crystal & space group & theory & strongest infrared line [cm-1] & strongest infrared line's intensity [km/mol] & total infrared intensity [km/mol] & highest polar longitudinal frequency [cm-1] \\
\hline
SrIn₂O₄ & #227 & r2SCAN & 338 & 3142 & 4077 & 561 \\
Ba₂AgF₈ & #71 & r²SCAN and HSE06 & 200 & 352 & 1872 & 606 \\
Bi₃InO₆ & #148 & r2SCAN & 294 & 2750 & 9258 & 607 \\
LaCuFeO₄(O₂) & #1 & r²SCAN+U and HSE06 & 557 & 990 & 5270 & 1192 \\
Cu₄CdZnSn₂S₈ & #111 & r2SCAN & 228 & 1209 & 3557 & 356 \\
Co(IO₃)₂ & #4 & r²SCAN and HSE06 & 706 & 1384 & 5249 & 806 \\
MnCr₂Se₄ & #12 & r²SCAN and PBEsol+U & 245 & 519 & 1735 & 284 \\
tetragonal scheelite LuNbO₄ & - & r2SCAN & 638 & 3008 & 6268 & 826 \\
Li4WO5 & P-1 & r2SCAN & 635 & 598 & 7707 & 858 \\
Ca₂(O₂)F₂ & #12 & r2SCAN & 270 & 500 & 1774 & 506 \\
Ba(OH)I·4H₂O & #2 & r²SCAN+rVV10 and r²SCAN & 2742 & 4321 & 18550 & 3699 \\
SrBiO(AsO₄) & #2 & r2SCAN & 729 & 1147 & 5392 & 875 \\
ZnMn₃O₇ & #148 & r²SCAN+U and HSE06 & 454 & 4157 & 10088 & 732 \\
Ag₃SbS₄ & #31 & r2SCAN & 335 & 359 & 1484 & 364 \\
NaNd₂RuO₆ & #14 & r²SCAN and HSE06 & 399 & 1345 & 9247 & 694 \\
BaSn₂F₆ & #15 & r2SCAN & 366 & 475 & 2538 & 492 \\
CaMg₂P₂ & #164 & r2SCAN & 322 & 1569 & 2781 & 401 \\
Cd₃Te₂S & #156 & r²SCAN+rVV10 and r²SCAN & 193 & 421 & 1180 & 284 \\
Y₃ONSe₂ & #12 & r2SCAN & 359 & 1447 & 5958 & 674 \\
Zn₂Ga₂O₅ & #160 & r2SCAN & 266 & 1601 & 5238 & 736 \\
In₇GaO₁₂ & #15 & r2SCAN & 368 & 1879 & 12860 & 629 \\
Ag3AsSe4 & Pmn21 & r²SCAN+rVV10 and r²SCAN & 260 & 218 & 699 & 282 \\
NiMnV₄O₁₂ & #5 & r²SCAN+U and HSE06 & 668 & 9265 & 19752 & 1028 \\
YInSe₃ & #156 & r²SCAN+rVV10 and r²SCAN & 176 & 739 & 1162 & 266 \\